Simulation summary

compound; symmetry; functional; mean m* of the heavier charge carrier (r²SCAN) [m_0]
KLaSnSe3; Pnma, orthorhombic; a calculation of effective masses (r2SCAN on HSE06's structure, without spin-orbit coupling); 0.46